DFT results

| formula | space group | system | functional | ρ(300 K) [micro-ohm cm] | experiment |
|---|---|---|---|---|---|
| AlB2-type YB2 | P6/mmm | at 12 GPa | PBEsol | 12 | YB2 (P6/mmm) at ambient pressure: resistivity 39 μΩ cm (298 K) |